Simulation summary

Rb2ScAgCl6 (Fm-3m) / vdW-DF-cx / unit cell volume: 1089 Å³ / number of formula units Z: 4
C<sub>18</sub>H<sub>10</sub>F<sub>2</sub>N<sub>2</sub>O<sub>4</sub> (P-1) / r2SCAN+rVV10 / volume of the conventional unit cell (36 atoms): 359.6 Å³ / volume per atom: 9.990 Å³
ordered Sr<sub>0.5</sub>Ca<sub>1.5</sub>ScAg<sub>4</sub>Ge<sub>3</sub> (Fmm2) / r²SCAN / conventional cell volume (80 atoms): 1714 Å³
ZnO (P4<sub>2</sub>/mnm) / r2SCAN+rVV10 / unit cell volume: 98.53 Å³ / number of formula units Z: 4